Calculated properties

## Al₄₀O₆₀ glass, lead replacing aluminum (Pb_Al)
HSE06 results
remark: this method failed its lab check; a learned potential made the glass
site-to-site spread (1σ) of the (+1/0) transition level above the valence band maximum: 0.50 eV
site-to-site spread (1σ) of the (0/-1) transition level above the valence band maximum: 0.53 eV
site-to-site spread (1σ) of the (+1/-1) transition level above the valence band maximum: 0.46 eV